First-principles data

orthorhombic K3VTe2Se2 (Fmm2, #42); r2SCAN+rVV10; EFG tensor eigenvalue Vzz for Se: -3.24 ×10²¹ V/m²; Se quadrupolar asymmetry parameter ηQ: 0.24
MgRh2Ga (P4/mmm); r²SCAN; EFG tensor eigenvalue Vzz for Mg: 0.44 ×10²¹ V/m²; Mg quadrupolar asymmetry parameter ηQ: 0.00; abs(CQ) for Mg: 2.13 MHz; highest zero-field quadrupole resonance frequency of the Mg nuclei: 0.639 MHz; EFG tensor eigenvalue Vzz for Rh: -0.64 ×10²¹ V/m²; Rh quadrupolar asymmetry parameter ηQ: 0.00
tetragonal HfNi4B4 (P42/nmc, #137); r²SCAN; EFG tensor eigenvalue Vzz for Hf: -10.6 ×10²¹ V/m²; Hf quadrupolar asymmetry parameter ηQ: 0.00; abs(CQ) for Hf: 863 MHz; highest zero-field quadrupole resonance frequency of the Hf nuclei: 185 MHz; EFG tensor eigenvalue Vzz for Ni: 2.01 ×10²¹ V/m²; Ni quadrupolar asymmetry parameter ηQ: 0.12
monoclinic FrAuSiS3 (C2/m, #12); r2SCAN+rVV10; EFG tensor eigenvalue Vzz for Fr: 19.3 ×10²¹ V/m²; Fr quadrupolar asymmetry parameter ηQ: 0.19; EFG tensor eigenvalue Vzz for Si: -2.89 ×10²¹ V/m²; Si quadrupolar asymmetry parameter ηQ: 0.87
orthorhombic Ti6AsN4 (Cmcm, #63); r²SCAN; EFG tensor eigenvalue Vzz for As: -4.97 ×10²¹ V/m²; As quadrupolar asymmetry parameter ηQ: 0.68; abs(CQ) for As: 37.4 MHz; highest zero-field quadrupole resonance frequency of the As nuclei: 20.1 MHz
hexagonal LiTl3Mo2O8 (P63mc, #186); r²SCAN; EFG tensor eigenvalue Vzz for Li: 0.034 ×10²¹ V/m²; Li quadrupolar asymmetry parameter ηQ: 0.00; abs(CQ) for Li: 0.033 MHz; highest zero-field quadrupole resonance frequency of the Li nuclei: 0.017 MHz
orthorhombic CsUTaO6 (Imma, #74); r²SCAN; EFG tensor eigenvalue Vzz for Ta: -18.2 ×10²¹ V/m²; Ta quadrupolar asymmetry parameter ηQ: 0.06; abs(CQ) for Ta: 1396 MHz; highest zero-field quadrupole resonance frequency of the Ta nuclei: 299 MHz
monoclinic ordered ScHf1.5Zr0.5 (C2/c, #15); r²SCAN; EFG tensor eigenvalue Vzz for Sc: 1.59 ×10²¹ V/m²; Sc quadrupolar asymmetry parameter ηQ: 0.61; abs(CQ) for Sc: 8.48 MHz; highest zero-field quadrupole resonance frequency of the Sc nuclei: 1.75 MHz; EFG tensor eigenvalue Vzz for Zr: 6.69 ×10²¹ V/m²; Zr quadrupolar asymmetry parameter ηQ: 0.05
orthorhombic PtCuAg2 (Pmm2, #25); r²SCAN; EFG tensor eigenvalue Vzz for Cu: -1.74 ×10²¹ V/m²; Cu quadrupolar asymmetry parameter ηQ: 0.83; abs(CQ) for Cu: 9.27 MHz; highest zero-field quadrupole resonance frequency of the Cu nuclei: 5.14 MHz
monoclinic C14H10Cl2N2 (P21/c, #14); r2SCAN+rVV10; EFG tensor eigenvalue Vzz for N: -10.1 ×10²¹ V/m²; N quadrupolar asymmetry parameter ηQ: 0.12; abs(CQ) for N: 4.97 MHz; highest zero-field quadrupole resonance frequency of the N nuclei: 3.88 MHz; EFG tensor eigenvalue Vzz for Cl: 34.7 ×10²¹ V/m²; Cl quadrupolar asymmetry parameter ηQ: 0.13
tetragonal GdMo4C4 (I4/m, #87); r²SCAN; EFG tensor eigenvalue Vzz for Gd: 5.97 ×10²¹ V/m²; Gd quadrupolar asymmetry parameter ηQ: 0.01; abs(CQ) for Gd: 183 MHz; highest zero-field quadrupole resonance frequency of the Gd nuclei: 91.7 MHz; EFG tensor eigenvalue Vzz for Mo: -6.58 ×10²¹ V/m²; Mo quadrupolar asymmetry parameter ηQ: 0.64
tetragonal Li6LaPd2 (P4/mmm, #123); r²SCAN; EFG tensor eigenvalue Vzz for La: 5.68 ×10²¹ V/m²; La quadrupolar asymmetry parameter ηQ: 0.00; abs(CQ) for La: 28.3 MHz; highest zero-field quadrupole resonance frequency of the La nuclei: 6.06 MHz; EFG tensor eigenvalue Vzz for Pd: -10.1 ×10²¹ V/m²; Pd quadrupolar asymmetry parameter ηQ: 0.00
orthorhombic CaPd4 (Imma, #74); r²SCAN; EFG tensor eigenvalue Vzz for Ca: 0.53 ×10²¹ V/m²; Ca quadrupolar asymmetry parameter ηQ: 0.37; abs(CQ) for Ca: 0.519 MHz; highest zero-field quadrupole resonance frequency of the Ca nuclei: 0.110 MHz
Pt9CuSn2 (P4/mmm); r²SCAN; EFG tensor eigenvalue Vzz for Sn: 0.59 ×10²¹ V/m²; Sn quadrupolar asymmetry parameter ηQ: 0.00
trigonal VCrAl (P3m1, #156); r²SCAN; EFG tensor eigenvalue Vzz for V: -1.31 ×10²¹ V/m²; V quadrupolar asymmetry parameter ηQ: 0.00; abs(CQ) for V: 1.64 MHz; highest zero-field quadrupole resonance frequency of the V nuclei: 0.352 MHz; EFG tensor eigenvalue Vzz for Cr: -0.59 ×10²¹ V/m²; Cr quadrupolar asymmetry parameter ηQ: 0.00
orthorhombic ZrFeCo (Imma, #74); r²SCAN; EFG tensor eigenvalue Vzz for Zr: 2.02 ×10²¹ V/m²; Zr quadrupolar asymmetry parameter ηQ: 0.54; abs(CQ) for Zr: 8.60 MHz; highest zero-field quadrupole resonance frequency of the Zr nuclei: 2.45 MHz; EFG tensor eigenvalue Vzz for Fe: -3.64 ×10²¹ V/m²; Fe quadrupolar asymmetry parameter ηQ: 0.03
orthorhombic CaPtInSn (Amm2, #38); r²SCAN; EFG tensor eigenvalue Vzz for In: 9.88 ×10²¹ V/m²; In quadrupolar asymmetry parameter ηQ: 0.34; abs(CQ) for In: 184 MHz; highest zero-field quadrupole resonance frequency of the In nuclei: 30.4 MHz; EFG tensor eigenvalue Vzz for Sn: 8.71 ×10²¹ V/m²; Sn quadrupolar asymmetry parameter ηQ: 0.62
GdYCu2O4 (P-3m1); r²SCAN; EFG tensor eigenvalue Vzz for Cu: -9.08 ×10²¹ V/m²; Cu quadrupolar asymmetry parameter ηQ: 0.00; abs(CQ) for Cu: 48.3 MHz; highest zero-field quadrupole resonance frequency of the Cu nuclei: 24.1 MHz
rhombohedral BaPdPt2In4 (R-3m, #166); r²SCAN; EFG tensor eigenvalue Vzz for Ba: 1.39 ×10²¹ V/m²; Ba quadrupolar asymmetry parameter ηQ: 0.00; abs(CQ) for Ba: 7.92 MHz; highest zero-field quadrupole resonance frequency of the Ba nuclei: 3.96 MHz; Pd quadrupolar asymmetry parameter ηQ: 0.00
monoclinic Sn2O(C4O4)·H2O (C2/m, #12); r2SCAN+rVV10; EFG tensor eigenvalue Vzz for H: 2.90 ×10²¹ V/m²; H quadrupolar asymmetry parameter ηQ: 0.16; abs(CQ) for H: 0.200 MHz; highest zero-field quadrupole resonance frequency of the H nuclei: 0.158 MHz
cubic K2CaPuO6 (Fm-3m, #225); r²SCAN; EFG tensor eigenvalue Vzz for K: 0.00 ×10²¹ V/m²; EFG tensor eigenvalue Vzz for Ca: 0.00 ×10²¹ V/m²; EFG tensor eigenvalue Vzz for Pu: 0.00 ×10²¹ V/m²; EFG tensor eigenvalue Vzz for O: 4.99 ×10²¹ V/m²; O quadrupolar asymmetry parameter ηQ: 0.00; abs(CQ) for O: 3.09 MHz
monoclinic SrIrCl6 (C2/c, #15); r2SCAN+rVV10; EFG tensor eigenvalue Vzz for Sr: 2.72 ×10²¹ V/m²; Sr quadrupolar asymmetry parameter ηQ: 0.09; abs(CQ) for Sr: 20.1 MHz; highest zero-field quadrupole resonance frequency of the Sr nuclei: 3.35 MHz
trigonal RaCa2MgSi2O8 (P-3, #147); r²SCAN; EFG tensor eigenvalue Vzz for Ra: -23.3 ×10²¹ V/m²; Ra quadrupolar asymmetry parameter ηQ: 0.00; EFG tensor eigenvalue Vzz for Ca: -0.40 ×10²¹ V/m²; Ca quadrupolar asymmetry parameter ηQ: 0.00; abs(CQ) for Ca: 0.398 MHz; highest zero-field quadrupole resonance frequency of the Ca nuclei: 0.085 MHz
tetragonal Zr4InGe7 (I-4m2, #119); r²SCAN; EFG tensor eigenvalue Vzz for In: -7.08 ×10²¹ V/m²; In quadrupolar asymmetry parameter ηQ: 0.00; abs(CQ) for In: 132 MHz; highest zero-field quadrupole resonance frequency of the In nuclei: 22.0 MHz
orthorhombic HfZr14Nb (Amm2, #38); r²SCAN; EFG tensor eigenvalue Vzz for Hf: 11.4 ×10²¹ V/m²; Hf quadrupolar asymmetry parameter ηQ: 0.42; abs(CQ) for Hf: 926 MHz; highest zero-field quadrupole resonance frequency of the Hf nuclei: 195 MHz; EFG tensor eigenvalue Vzz for Nb: 4.03 ×10²¹ V/m²; Nb quadrupolar asymmetry parameter ηQ: 0.04
Y3CSb (Cmmm); r²SCAN; EFG tensor eigenvalue Vzz for C: -0.48 ×10²¹ V/m²; C quadrupolar asymmetry parameter ηQ: 0.04; EFG tensor eigenvalue Vzz for Sb: 3.27 ×10²¹ V/m²; Sb quadrupolar asymmetry parameter ηQ: 0.01; abs(CQ) for Sb: 43.0 MHz; highest zero-field quadrupole resonance frequency of the Sb nuclei: 12.9 MHz
monoclinic Ca8RhIn2 (C2/m, #12); r²SCAN; EFG tensor eigenvalue Vzz for Rh: -5.51 ×10²¹ V/m²; Rh quadrupolar asymmetry parameter ηQ: 0.44; EFG tensor eigenvalue Vzz for In: -7.29 ×10²¹ V/m²; In quadrupolar asymmetry parameter ηQ: 0.58; abs(CQ) for In: 136 MHz; highest zero-field quadrupole resonance frequency of the In nuclei: 22.1 MHz
orthorhombic Rh6Zn5Si (Immm, #71); r²SCAN; EFG tensor eigenvalue Vzz for Si: 0.61 ×10²¹ V/m²; Si quadrupolar asymmetry parameter ηQ: 0.98
monoclinic La4PtTe2S (P2/m, #10); r2SCAN+rVV10; EFG tensor eigenvalue Vzz for S: 0.67 ×10²¹ V/m²; S quadrupolar asymmetry parameter ηQ: 0.42; abs(CQ) for S: 1.12 MHz; highest zero-field quadrupole resonance frequency of the S nuclei: 0.578 MHz
K3Ca2UO6 (C2/m); r2SCAN+U; EFG tensor eigenvalue Vzz for Ca: 2.90 ×10²¹ V/m²; Ca quadrupolar asymmetry parameter ηQ: 0.04; abs(CQ) for Ca: 2.86 MHz; highest zero-field quadrupole resonance frequency of the Ca nuclei: 0.612 MHz
monoclinic C10H7FN2O2 (P21, #4); r2SCAN+rVV10; EFG tensor eigenvalue Vzz for F: 27.1 ×10²¹ V/m²; F quadrupolar asymmetry parameter ηQ: 0.18
cubic Fr2KYF6 (Fm-3m, #225); r²SCAN; EFG tensor eigenvalue Vzz for Fr: 0.00 ×10²¹ V/m²; EFG tensor eigenvalue Vzz for K: 0.00 ×10²¹ V/m²; EFG tensor eigenvalue Vzz for Y: 0.00 ×10²¹ V/m²; EFG tensor eigenvalue Vzz for F: 0.153 ×10²¹ V/m²; F quadrupolar asymmetry parameter ηQ: 0.00